Computed values

| Crystal | Space group | Functional | Formation energy from the elements [eV atom⁻¹] |
|---|---|---|---|
| Ca2Au2Ag2Si3Ge | C2 | r²SCAN | -0.41 |
| Cu2CdSnS2Se2 | Amm2 | PET-MAD-S 1.6 (machine-learned potential) | -0.50 |